Calculated properties

V4Mo2ZnSn [Pmmm] by r2SCAN meta-GGA => conventional cell volume 120.0 Å³, number of formula units Z 1